We ran r2SCAN on Au<sub>3</sub>CsTe<sub>2</sub> [P-3m1] and found that its crystal density is 7.57 g/cm^3 and its E<sub>coh</sub> is 3.03 eV per atom.